| crystal | space group | system | method | remark | result |
|---|---|---|---|---|---|
| MoMgB4 | P6/mmm | - | DFT-r2SCAN | - | interband ε_2 averaged over 800–2500 nm 36 |
| K2Pb(OH)6 | R-3 | interstitial K | r2SCAN with HSE06 band edges | - | unpaired-spin count for q = +1 0.00; unpaired-spin count for q = 0 1 |
| CuLa3Ge3 | Imm2 | -3% equibiaxial strain in (001) | MACE-MPA-0 (machine-learned potential) | - | minimum optical phonon frequency ω_min at the Γ point (imaginary modes negative) 45.58 1/cm |
| Ni3VO8As | C2/m | 300 K | r2SCAN+U | - | median mean free path Λ of thermal energy carriers 81 nm; median group speed of heat-conducting phonon modes 3.6 km s⁻¹; median relaxation time of heat-carrying phonons 22 ps |
| Sc4SeS4 | C2/m | (31-2) surface | DFT-r2SCAN | - | E_vac − E_F 3.38 eV |
| jacobsite (Fe2MnO4) | - | - | derived from the RPA on the spins' coupling (on r2SCAN+U's orbitals) | - | magnitude of the RPA energy difference between FM and the most stable non-FM spin configuration 161 meV per magnetic atom |
| VRaOF4 | Fdd2 | - | r2SCAN+U | - | V 3d electron count per atom (filled states) 2.9; occupied V 3d band centre relative to the VBM -3.43 eV; O 2p electron count per atom (filled states) 4.7; occupied O 2p band centre relative to the VBM -3.27 eV; F 2p electron count per atom (filled states) 5.7; occupied F 2p band centre relative to the VBM -4.44 eV |
| Pd4Ni2Te | P4/mmm | double counting: fixed, bands: pbesol, kelvin: 600 | PBEsol+DMFT at 600 K with a fixed double counting, paramagnetic | - | DMFT spectral gap in the paramagnetic state 0.0 eV; largest long-lived local moment along one axis in paramagnetic DMFT 0.74 Bohr magnetons; largest single-axis instantaneous local moment from dynamical mean-field theory 1.05 Bohr magnetons |
| Bi2FeGaO6 | P1 | - | r2SCAN+U | - | m_e* 0.53 m_e |
| Ga2Na8O7 | P2_1/c | Na self-interstitial, under the most favorable growth conditions for the defect | r2SCAN with HSE06 band edges | - | defect formation energy ΔH_D,q (q = +1, E_F = E_V) -2.27 eV; defect formation energy ΔH_D,q (q = 0, E_F = E_V) 1.63 eV |
| MoYN3 | C2/c | 600 K | DFT-r2SCAN | - | median mean free path Λ of thermal energy carriers 12 nm; median group speed of heat-conducting phonon modes 3.0 km s⁻¹; median relaxation time of heat-carrying phonons 3.8 ps |
| C16H12F3NO3 | P-1 | - | r2SCAN+rVV10 | - | calculated electronic band gap 2.31 eV |
| Ge9Sn | I-4 | - | DFT-HSE06 | - | mean atomic volume 24.0 Å3/atom |
| Be2MgAs2 | P-3m1 | - | r2SCANh, of the electrons alone, at long wavelengths | - | optical birefringence 0.017; index of refraction 3.015 |
| FeKCs2OF5 | I4mm | - | r2SCAN+U shifted to the HSE06 gap | - | n_∞ 1.61; high-frequency dielectric constant 2.60; refractive index at 589 nm 1.64; double refraction at long wavelengths 0.174; optical birefringence at 589 nm 0.200; Abbe number V_d 33 |
| Y4SeS2 | R-3m | - | DFT-PBEsol | - | incompressibility 78 GPa |
| hexagonal LiO (10-10) on top of cubic PbS (100) | - | - | r2SCAN+rVV10 | - | interface separation energy 0.30 J/m²; minimum interfacial distance 2.51 Å; interface dipole -0.38 eV |
| HgMg3S4 | Pmn2_1 | Bi incorporated on the Mg sublattice (site 2 of 2), on 1 of 12 sublattice sites | DFT-r2SCAN | - | total magnetic moment per cell 1 Bohr magnetons; highest spin magnetic moment among all atomic sites 0.321 Bohr magnetons |
| I-WCu2Se4 | - | - | HSE06 + spin-orbit coupling | - | intrinsic Seebeck coefficient along the a axis at 900 K 681 μV/K; undoped c-axis Seebeck coefficient at 900 K 143 μV/K |
| CuPd4Sc | Cmmm | - | DFT-r2SCAN | - | DOS(E_F) 0.31 per eV per atom |
| Ba3P6O6N8 | P-3 | N monovacancy, Wyckoff site 6g, x = 0.02, y = 0.33, z = 0.4 | DD-RSH-CAM | further charges may be stable | (−/+) CTL above the VBM 3.84 eV; (−/+) CTL below the CBM 3.59 eV; (2−/−) CTL above the VBM 5.45 eV; (2−/−) CTL below the CBM 1.98 eV; (3−/2−) CTL above the VBM 6.02 eV; (3−/2−) CTL below the CBM 1.41 eV |
| IrLiNa2O4 | P2/m | - | DFT-r2SCAN | - | maximum phonon frequency 714 1/cm; frequency of the uppermost LO branch as q → 0 714 1/cm; phonon band center 345 1/cm; Debye characteristic temperature from the first moment of the phonon spectrum 662 K; width of the largest phonon bandgap 0 1/cm; ZPE 64.1 meV atom⁻¹ |
| C10H4CuN5O2 | P-1 | - | r2SCAN+rVV10 shifted to the HSE06 gap | - | calculated absorption edge offset above E_g 0.05 eV; photon energy hν at the 10 per micron onset of direct absorption 2.14 eV; maximum theoretical PV efficiency for a 0.5-micrometer-thick absorber (direct absorption only) 23.4 % |
| GeTe | Pnma | - | r2SCAN+D4 | - | E_exfol 21.5 meV Å⁻²; exfoliation energy excluding the vdW contribution 9.72 meV Å⁻² |